Computed values

[DFT-PBEsol] CdK₂GeSe₃S in No. 35: energy difference ΔE with respect to the Cm ordered configuration = 0.218 meV/atom